DFT results

DFT (r2SCAN) run on Ca2PaN3 [C2/c] finished: shear modulus G = 80 GPa, Young's modulus (Y) = 199 GPa
DFT (r2SCAN) run on AlMn3Pt4 [No. 139] finished: shear modulus G = 87.8 GPa, Young's modulus (Y) = 227 GPa, Poisson coefficient = 0.30, mass per unit volume = 13.7 g/cc, bulk modulus of elasticity = 185 GPa, elastic anisotropy index Aᵁ = 0.33
DFT (r2SCAN) run on Cu6HfSi2 [No. 123] finished: shear modulus G = 57.3 GPa, Young's modulus (Y) = 154 GPa, Poisson coefficient = 0.34, mass per unit volume = 8.80 g/cc, bulk modulus of elasticity = 159 GPa, elastic anisotropy index Aᵁ = 1.3
DFT (r2SCAN) run on BaGaRhZn2 [No. 123] finished: shear modulus G = 34.1 GPa, Young's modulus (Y) = 88.2 GPa, Poisson coefficient = 0.29, mass per unit volume = 6.41 g/cc, bulk modulus of elasticity = 71.5 GPa, elastic anisotropy index Aᵁ = 4.4